At the r²SCAN level, BeAlBO4 (space group Pnma) shows a unit-cell volume of 203.3 Å³, a number of atoms in the cell of 28 and a volume per atom of 7.260 Å³. At the GGA-PBEsol level, Zr2MnCu (space group I4/mmm, tetragonal) shows a unit-cell volume of 128.8 Å³ and a number of formula units Z of 2. According to r²SCAN, MgBAsO5 (space group P21/c) has a unit-cell volume (32 atoms) of 280.3 Å³. At the GGA-PBE level, Ti5Te3 (space group P63/mcm) shows a unit-cell volume (Z = 2) of 307.5 Å³. At the MACE-MPA-0 (machine-learned potential) level, Ga4SbAs3 (space group Cm, monoclinic) shows a unit-cell volume of 404.0 Å³ and a number of formula units Z of 2. According to r²SCAN, U2VIr3 (space group P63/mmc, hexagonal) has a unit-cell volume of 210.5 Å³, a number of atoms in the cell of 12 and a volume per atom of 17.54 Å³. At the r2SCANh level, AlTi15O32 (space group P-4m2, tetragonal) shows a unit-cell volume (48 atoms) of 538.1 Å³ and a volume per atom of 11.21 Å³. According to r2SCAN+rVV10, Ba4SrTl2Bi (space group I4/mcm) has a unit-cell volume (Z = 4) of 1330 Å³ and a volume per atom of 41.56 Å³. At the PBE+D3(BJ) level, Sn3S5Se (space group Cm, monoclinic) shows a unit-cell volume (18 atoms) of 415.4 Å³. According to GGA-PBEsol, CoPd2NiGe4 (space group Pm, monoclinic) has a unit-cell volume of 114.9 Å³ and a number of formula units Z of 1. At the HSE level, MgNbCu4 (space group F-43m, cubic) shows a unit-cell volume (Z = 4) of 335.7 Å³. According to GGA-PBEsol, MgZn4S4Se (space group R3m, rhombohedral) has a unit-cell volume (hexagonal axes) of 612.9 Å³, a number of formula units Z of 3 and a volume per atom of 20.43 Å³. At the GGA-PBEsol level, GeSb2Se2Te2 (space group I-4m2, tetragonal) shows a unit-cell volume of 385.7 Å³ and a number of formula units Z of 2. At the HSEsol level, ZrRuFeSn (space group F-43m, cubic) shows a unit-cell volume (16 atoms) of 246.0 Å³ and a volume per atom of 15.37 Å³. At the GGA-PBEsol level, LaInGeN2O2 (space group P3m1, trigonal) shows a unit-cell volume (Z = 1) of 112.1 Å³. At the GGA-PBEsol level, Sn8Ge3C5 (space group Pm) shows a unit-cell volume of 296.5 Å³ and a number of atoms in the cell of 16. At the rSCAN level, PtNi2IrGe2Si2 (space group Pm, monoclinic) shows a unit-cell volume (8 atoms) of 112.1 Å³. According to r2SCAN+U, Ba4MnNbO8 (space group Cmmm, orthorhombic) has a unit-cell volume (Z = 2) of 444.1 Å³. According to GGA-PBEsol, La2PdCuZn4 (space group Amm2, orthorhombic) has a unit-cell volume of 301.0 Å³ and a number of atoms in the cell of 16. According to GGA-PBE, PrFeNi3B (space group P6/mmm) has a unit-cell volume (12 atoms) of 158.6 Å³. According to HSE, ZnAl2TiN4 (space group R3m, rhombohedral) has a unit-cell volume (hexagonal axes) of 251.0 Å³ and a number of atoms in the cell of 24. At the GGA-PBEsol level, KNa2P (space group Immm, orthorhombic) shows a unit-cell volume (Z = 2) of 183.8 Å³. According to GGA-PBE, marcasite-type RuAs2 (space group Pnnm, orthorhombic) has a unit-cell volume (6 atoms) of 103.9 Å³. At the PBE0 level, pyrite-type MnSe2 shows a unit-cell volume of 268.8 Å³ and a number of atoms in the cell of 12.